Simulation summary

RS-DDH predicts that tetragonal AlBAs<sub>2</sub> (P-4m2, tetragonal) ((001) biaxial strain, ε = -0.75%) has a computed band gap of 1.1 eV.

B3LYP predicts that Tl2WO6 (P321) has a formation energy per atom of -1.3 eV per atom.

r²SCAN+rVV10 shifted to the HSE06 gap gives triclinic C<sub>8</sub>H<sub>8</sub>HoNO<sub>9</sub> (P-1, triclinic) a RI at 589 nm (vibration direction 33° from b) of 1.59, an index of refraction at 589 nm along a principal axis tilted 38° from a of 1.85 and a refractive index (589 nm, nearly ⊥ ab plane) of 1.90.

DFT (r2SCAN) predicts that orthorhombic Y<sub>3</sub>SiS<sub>2</sub> (Immm, orthorhombic) has a bulk resistivity times mean free path along the axis where the product is largest of 26.1 ×10⁻¹⁶ Ω m².

DFT (r2SCAN) gives tetragonal Hf<sub>2</sub>Ni<sub>3</sub>PdAl<sub>2</sub> (P-4m2, tetragonal) an Im ε<sub>inter</sub> at ħω = 0.5 eV of 41, an Im ε<sub>inter</sub> at ħω = 0.75 eV of 45, an Im ε<sub>inter</sub> at ħω = 1 eV of 34, an Im ε<sub>inter</sub> at ħω = 1.25 eV of 17, an Im ε<sub>inter</sub> at ħω = 1.5 eV of 11 and an Im ε<sub>inter</sub> at ħω = 2 eV of 9.5.

r²SCAN+rVV10 with HSE06 band edges gives a Br atom occupying a Se lattice site in zinc-blende cadmium selenide (under the most favorable growth conditions for the defect) (remark: further charges may be stable) a formation energy E<sub>f</sub> of the defect with charge +1 for a Fermi level at the top of the valence band of -1.01 eV and a formation energy E<sub>f</sub> of the defect with charge 0 for a Fermi level at the top of the valence band of 0.50 eV.

r²SCAN+rVV10 predicts that Im-3m V(110) on F-43m AlAs(110) has a shortest interfacial contact distance of 2.48 Å and an interface dipole potential of 0.974 eV.

evGW0@r²SCAN predicts that Ca5Bi2O2 (P4/mmm) (+1.2% biaxial strain in the (001) plane) has a lowest photon energy hν with α ≥ 10 μm⁻¹ of 2.766 eV, a reflectance (589 nm) of 23.11 %, an optical constant n at 589 nm of 2.851, an extinction coefficient k at 589 nm of 0.001, an optical constant n at 193 nm of 1.482 and an extinction coefficient k at 193 nm of 2.313.